DFT results

monoclinic Np2ZrS6 [C2/m, monoclinic], 237Np Mössbauer spectroscopy
functional: r2SCAN+rVV10
chemical isomer shift of neptunium with respect to NpAl2: -1 mm/s

monoclinic Ba2ScNpS6 [P21/c, monoclinic], 237Np Mössbauer spectroscopy
functional: r2SCAN+rVV10
chemical isomer shift of neptunium with respect to NpAl2: -22 mm/s

monoclinic AgNp2I8 [C2/m, monoclinic], 237Np Mössbauer spectroscopy
functional: r2SCAN+rVV10
chemical isomer shift of neptunium with respect to NpAl2: 28 mm/s

monoclinic K2NaNpF6 [P21/c, monoclinic], 237Np Mössbauer spectroscopy
functional: r²SCAN
chemical isomer shift of neptunium with respect to NpAl2: 34 mm/s